BiO2 in Pmc21; DFT-r2SCAN; (e_31,f²/ε)_max: 0.8 GPa